First-principles data

Compound & Space group & Theory & Result \\
\hline
C10H18Br2N4S2Sn & P-1 & MACE-MPA-0+D3(BJ) (machine-learned potential) & cell volume (37 atoms) 444.6 Å³ \\
ordered Mg$_{0.75}$Zn$_{0.25}$Se$_{0.25}$Te$_{0.75}$ & R3m & PET-OMAD-S (machine-learned potential) & unit cell volume (hexagonal axes, 24 atoms) 722.3 Å³; volume per atom 30.10 Å³ \\
Zr3NbTe8 & R-3m & rVV10 & unit cell volume (hexagonal axes, Z = 3) 1126 Å³ \\
Zn2Pb2AsP2Sb & C2 & LDA & volume of the unit cell 414.3 Å³; number of formula units Z 2; volume per atom 25.89 Å³ \\
DyO$_{2}$H$_{2}$Br & P2$_{1}$/m & r²SCAN+rVV10 & cell volume (Z = 2) 148.6 Å³ \\
Ga$_{2}$HgBa$_{2}$O$_{6}$ & R$\bar{3}$m & PBEsol & volume of the conventional unit cell (hexagonal axes, Z = 3) 559.9 Å³ \\
Sn$_{2}$CuAg$_{5}$ & Pmm2 & PET-MAD-S 1.6 (machine-learned potential) & unit cell volume (8 atoms) 144.7 Å³; volume per atom 18.09 Å³ \\
CaSr$_{2}$F$_{6}$ & Immm & PBEsol & unit cell volume 270.3 Å³; number of atoms in the cell 18; volume per atom 15.01 Å³ \\
Al$_{4}$Mo$_{3}$VTi$_{8}$ & Pmm2 & r2SCAN & unit cell volume 255.2 Å³; number of atoms in the cell 16 \\
Ag4ClI3 & P3m1 & LDA & conventional cell volume 219.9 Å³; number of formula units Z 1; volume per atom 27.48 Å³ \\
YBa$_{2}$TlF$_{8}$ & I$\bar{4}$m2 & r2SCAN & volume of the conventional unit cell (24 atoms) 432.7 Å³ \\
AcSiO$_{2}$N & Cmc2$_{1}$ & r2SCAN & unit-cell volume 290.2 Å³; number of formula units Z 4 \\
Ag$_{3}$Ni$_{4}$W & I4/mmm & HSEsol & cell volume V (16 atoms) 211.1 Å³ \\
ordered Al$_{0.75}$In$_{0.25}$As$_{0.25}$Sb$_{0.75}$ & Cm & PET-OMat-S (machine-learned potential) & unit cell volume 477.0 Å³; number of atoms in the cell 16 \\
lithium metavanadate & R$\bar{3}$ & PBEsol & unit cell volume (hexagonal axes, Z = 6) 288.3 Å³ \\
ZnCu & Pmmn & SCAN+rVV10 & cell volume V 49.00 Å³; number of atoms in the cell 4 \\